Computed values

Formula & Symmetry & Case & Theory & Binding energy from the valence band top [eV] \\
\hline
tin oxide (Sn$_3$O$_4$) & P2$_1$/c, No. 14 & Sn 3d5/2 core level & HSE06 hybrid DFT & 482.35 \\